When TaAu3S3Te (R3m, rhombohedral) is calculated with HSE06, the calculated energy band gap is 1.51 eV.
When rock-salt RbBr (Fm-3m) is calculated with LDA, the calculated energy band gap is 4.16 eV. In the lab, it shows a band gap of 7.4 eV (rocksalt).
We ran HSE06 on NaLi2Sb (Fm-3m) and found that its calculated energy band gap is 1.22 eV.
We ran HSE06 on GeO2 (I4/m) and found that its calculated energy band gap is 4.22 eV. Measurements on GeO2 (rutile, P42/mnm) find a band gap of 4.68 eV.
We ran HSE06 on KFrI2 (R-3m, rhombohedral) and found that its calculated energy band gap is 4.56 eV.
We ran HSE06 on a chemically disordered alloy of (LuxGd1−x)2O3 (x = 0.875) (Ia-3, cubic) and found that its calculated energy band gap is 5.32 eV.
We ran HSE06 on Bi2Au3K2Cs (R-3m, rhombohedral) and found that its calculated energy band gap is 1.20 eV.
When Pb2CGe (R3m) (-0.75% uniaxial strain along [0001]) is calculated with PBEsol, the calculated energy band gap is 0.00 eV.
We ran HSE03 on Li2MgSiS4 (I-42m, tetragonal) and found that its calculated energy band gap is 4.09 eV.
When Ni3Pt4W2 (C2/m, monoclinic) is calculated with optB86b-vdW, the calculated energy band gap is 0.00 eV.
We ran HSE06 on C15H11BrO (P-1, triclinic) and found that its calculated energy band gap is 2.99 eV.
When YGe3 (Cmcm, orthorhombic) (+2% uniaxial strain along [010], other dimensions held) is calculated with WC, the calculated energy band gap is 0.00 eV.
We ran HSE06 on CsRb2Cu3As2 (R-3m) and found that its calculated energy band gap is 2.00 eV.
We ran HSE06 on ULi4O5 (I4/m, tetragonal) and found that its calculated energy band gap is 4.04 eV.
When MnOHBr (C2/m, monoclinic) is calculated with HSE06, the calculated energy band gap is 4.34 eV.
When Tutton salt Rb2Zn(SO4)2·6H2O is calculated with r2SCAN, the calculated energy band gap is 5.61 eV.
When PdNi2F6 (P4_2/mnm, tetragonal) is calculated with HSE06, the calculated energy band gap is 3.89 eV.
We ran r2SCAN on V2TiC2 (Immm, orthorhombic) and found that its calculated energy band gap is 0.00 eV.
When the (010) surface of Bi3SbTe2 (C2/c) (7.0 Å film) is calculated with HSE06, the calculated energy band gap is 0.00 eV.
We ran HSE06 on Cu5Ir (R32, rhombohedral) (-0.75% biaxial strain in the (10-10) plane) and found that its calculated energy band gap is 0.00 eV.
When TlRuF5 (C2/c) is calculated with HSE06, the calculated energy band gap is 2.37 eV.
When BiInRb2Br4Cl2 (P1, triclinic) is calculated with evGW0@r2SCAN, the calculated energy band gap is 3.39 eV.
We ran HSE06 on Ta2Zn2LiF15 (P3c1, trigonal) and found that its calculated energy band gap is 7.39 eV.
We ran HSE06 on Na4TeO5 (P-1, triclinic) and found that its calculated energy band gap is 4.02 eV.